DFT results

* SiAs2Se5 (P-1): r2SCAN+rVV10 cell volume per atom 27 Å³ per atom
* CaFeO2Cl (C2/m), at 600 kelvin: r2SCAN+U median vg of heat-carrying phonons along the direction of lowest κ 1.7 km s⁻¹, median τ of heat-carrying phonons along the direction of lowest κ 3.6 ps
* LaNbP2 (R-3m), on the lattice of LaHfP2: PBEsol+DMFT max. long-lived d moment (PM state) 0.178 Bohr magnetons, maximum equal-time d-shell moment 1.761 Bohr magnetons, m*/m_band 1.138
* Ag3Sn (Imm2): r²SCAN plasma energy ħω_p 7.2 eV, rms Fermi velocity 1.18 ×10⁶ m/s, N(EF) for both spins 0.27 per eV per atom, electron–phonon mass-enhancement parameter λ 0.40, transport electron-phonon coupling constant 0.41, phonon energy at 50% of the integrated transport EPC strength λtr 8.3 meV
* BaCuAl3 (I4mm): r²SCAN K0 58 GPa
* TiTaMo2(010) slab (Cmcm), film 8.9 angstroms in thickness: SOGGA N(E) within ~0.2 eV of EF 1.093 states/eV per atom
* KBe4SbO7 (P6_3mc): r²SCAN minimum Be–O interatomic distance 1.65 Å, minimum Sb–O interatomic distance 1.99 Å, minimum K–O interatomic distance 2.74 Å
* BiV3O9 (C222_1): HSE06 calculated Eg^dir 4.07 eV, calculated E_gap with SO coupling 3.81 eV, calculated min. direct gap (incl. SOC) 3.87 eV
* type-I clathrate Si (Pm-3n), (100) surface, ending in 2 Si over 4 Si, from the bulk band edges: HSE06 E_vac − E_VBM 5.7 eV; vs experiment: Si (diamond, Fd-3m): surface ionisation energy = 5.3 eV (single crystal, (100) face, clean 2x1 reconstructed surface)
* Ba4Cu (Pm-3m), on the lattice of Ba4Pt: vdW-DF-C09 lowest ω_opt(Γ) (< 0 if imaginary) 23.97 1/cm
* ZnIn2GeN4 (Pmn2_1): r²SCAN mass per unit volume 6.58 g/cm³, formation energy ΔEcp relative to the most competing phases 22 meV per atom, cohesive energy per atom 3.86 eV per atom
* ZrMn4In (F-43m), up-up-down-down magnetic structure: HSE06 (remark: doubtful: it includes the strain energy of another functional's geometry) energy relative to the ferromagnetically initialized state -106.9 meV per Mn atom
* melt-quenched amorphous Ni0.82P0.13Al0.05: r²SCAN (remark: a learned potential made the glass) dens. 8.18 g/cm³
* SrO2 (I4/mmm): HSEsol calculated electronic band gap 4.3 eV
* Li3MnU2Se6 (C2/m): r²SCAN electronic density of states at the Fermi level N(EF) 0.20 per eV per atom
* arsenene/Bi2Te3 van der Waals heterostructure: r2SCAN+rVV10 with HSE06 band edges conduction band offset ΔEc (positive if lower in Bi2Te3) 1.43 eV
* SrAu2GeSe4 (I222), holes: r2SCAN with spin–orbit coupling (remark: The undoped crystal's own electrons and holes change the coefficient by 10 μV/K or more up to 10¹⁸ per cm³ at 900 K, and the second set's often at heavier doping and lower temperature too. Those values hang on the gap, and on giving electrons and holes the same relaxation time. r2SCAN usually makes a gap too narrow. HSE06 gives these bands a gap of 1.11 eV) thermoelectric power (TEP) at 600 K with doping of 1e+18 per cubic centimetre 521 μV/K, thermoelectric power (TEP) at 600 K with doping of 1e+19 per cubic centimetre 326 μV/K, thermoelectric power (TEP) at 600 K with doping of 1e+20 per cubic centimetre 143 μV/K, thermoelectric power (TEP) at 600 K with doping of 1e+21 per cubic centimetre 30 μV/K
* Ca6GaN5 (P6_3/mcm), V(Ca): HSE06 (remark: further charges may be stable) (4+/3+) thermodynamic transition level above the valence band edge 0.16 eV, (4+/3+) thermodynamic transition level below the conduction band edge 1.47 eV, (3+/2+) thermodynamic transition level above the valence band edge 0.58 eV, (3+/2+) thermodynamic transition level below the conduction band edge 1.05 eV, (2+/2-) thermodynamic transition level above the valence band edge 1.29 eV, (2+/2-) thermodynamic transition level below the conduction band edge 0.34 eV
* Li2Pt(OH)6 (P-3): r2SCAN+rVV10 15 component of the elastic stiffness tensor in Voigt notation 3.8 GPa
* S-phase MgCuAl2: r²SCAN electron–phonon mass-enhancement parameter λ 0.26, Σλ_ν/λ for the three lowest phonon branches (ν = 1–3) 20 %, critical temperature for superconductivity 0.00 K, superconducting critical temperature Tc (anisotropic calculation) 0.00 K, phonon-enhanced Sommerfeld coefficient 3.1 mJ/(K² mol of formula units), N(EF) for both spins 0.26 per eV per atom
* quartz (SiO2) (P3_221), As(Si)–Zr(Si) complex: HSE06 (remark: shallow levels aren't counted) highest stable charge state 1 e
* SrRu4Ge6 (I-42m): r²SCAN interband ε2 at 3 eV 21, interband ε2 at 5 eV 11
* C8H18N2NiO6 (P2_1): r2SCAN+rVV10 effective electron mass in the a direction 18 m_0, electron effective mass along the b axis 37 m_0
* InLuGe2O7 (C2/m), lattice fixed to that of InScGe2O7: GGA-PBEsol ⟨dNN⟩ 1.812 Å, ⟨d⟩ from the Lu site to its 6 NNs 2.182 Å